First-principles data

crystal	space group	method	NLO coefficient d_powder [pm/V]	maximum SHG coefficient d for parallel pump and harmonic polarizations [pm/V]	nonlinear optical Miller delta δM [pm/V]
hexagonal LiAsF₆·3H₂O	P6₃mc, no. 186	r2SCAN	0.32	0.52	0.307
Sn3GeO5	P21	r2SCAN	2.27	3.16	0.025
tetragonal Ag₄TiSe₄	I4̄2m, no. 121	r2SCAN	54.1	73.9	0.168
AgInGeSe4	I-4	r2SCAN	61.3	83.7	0.189
monoclinic Cu₂CdSiSeS₃	Cm, no. 8	r2SCAN	10.7	23.2	0.046
monoclinic Mg₃TeSe₂	Cc, no. 9	r2SCAN	4.32	6.11	0.097
trigonal SrBr₂·6H₂O	P321, no. 150	r2SCAN	0.24	0.35	0.070
Na2UTeO7	Ama2	r2SCAN	1.29	2.11	0.063
tetragonal Ba₄Zr₃TiO₁₂	I4mm, no. 107	r2SCAN	1.89	2.39	0.035
orthorhombic CuAlTeSe	I2₁2₁2₁, no. 24	r2SCAN	8.93	12.2	0.028
ε-VO(PO4)	Cc	r2SCAN	12.1	20.6	0.354
orthorhombic Ca₂ScGaS₅	Cmc2₁, no. 36	r2SCAN	5.20	7.71	0.048